DFT results

Formula; Symmetry; Functional; Unit cell volume (hexagonal axes) [Å³]; Number of formula units Z
H2MoO6Sn; R-3; GGA-PBE; 271.9; 3